compound	space group	system	functional	result	lab value
NiSi2	Cmcm, no. 63	-	r²SCAN	density 4.31 g/cm3; cohesive energy (E_coh) 4.66 eV/atom; density of states at the Fermi energy 0.268 per eV per atom	NiSi2 (C1 (CaF2 type), Fm-3m): density 4.84 g/cm³
Ta3W	P4/mmm, no. 123	(110) slab, half a layer of TaW termination above 2 Ta	r²SCAN	work function Φ 3.97 eV	-